DFT results

AFQMC on cohesion (against r2SCAN+rVV10) run on Li2BeF4 in Fd-3m finished: ΔE_coh (AFQMC − DFT) = -0.06 eV per atom
r2SCAN+U run on Al3 Fe1 O8 Zn2 in R3̄m, No. 166, (011̄2) face, terminated by half a layer of Al₂O₄ over Zn, from the bulk band edges finished: surface electron affinity = 3.99 eV
r2SCAN+rVV10 run on Hf1 Li1 Se4 Tm1 in P4₁22, No. 91, elements: metals finished: lowest E_f (antisite pair) = 0.17 eV
r²SCAN run on BaAgMnSe3 in P21/m finished: Mn–Se nearest-neighbor distance = 2.50 Å, Ag–Se nearest-neighbor distance = 2.61 Å, Ba–Se nearest-neighbor distance = 3.28 Å
HSE run on Ag1 Ca3 In2 in P4/mmm, No. 123, (110) face, 5.2-Å-thick slab (remark: doubtful) finished: work function = 3.01 eV
r²SCAN run on C3 Ga1 Nb4 in P6₃/mmc, No. 194 finished: one-dimensional r.m.s. amplitude of vibration of niobium atoms at 0 K = 0.031 Å, one-dimensional r.m.s. amplitude of vibration of gallium atoms at 0 K = 0.044 Å, one-dimensional r.m.s. amplitude of vibration of carbon atoms at 0 K = 0.050 Å
r²SCAN run on RbMg4Mn6O15 in Im-3m finished: Mn–O nearest-neighbor distance = 1.91 Å, Mg–O nearest-neighbor distance = 2.08 Å, Rb–O nearest-neighbor distance = 3.16 Å
GGA-PBEsol run on Ge3 Si1 Ta4 Zr4 in Amm2, No. 38 (remark: doubtful: it relaxed to a cell whose proportions differ from the given one's by over 8%) finished: formation energy = -0.72 eV per atom
r²SCAN run on AlIrTa2O8 in Cmm2, (010) surface finished: VBM depth below vacuum = 6.22 eV
r²SCAN run on In1 Rh5 V4 in P4/mmm, No. 123 finished: V 3d projected DOS at the Fermi level (states/eV per V atom) = 1.07, Rh 4d projected DOS at the Fermi level (states/eV per Rh atom) = 0.37, In 5s projected DOS at the Fermi level (states/eV per In atom) = 0.027, In 5p projected DOS at the Fermi level (states/eV per In atom) = 0.12
LDA run on ScNbO4 in Cmmm, -0.8% uniaxial strain along [100] finished: direction-averaged hole mass mh (harmonic mean) = 1.907 mₑ, energy relative to the unstrained structure = 1.142 meV per atom, tension-positive uniaxial stress = -3.817 GPa
r²SCAN run on Cd1 Ge2 P4 Zn1 in I4̄, No. 82, evaluated at temperature T = 300 K finished: third-order force as a percentage of the second-order force for classical thermal displacements = 16, four-phonon scattering as a percentage of all scattering of heat-carrying phonons = 9, percentage of κ_lat carried by phonon coherences = 0.00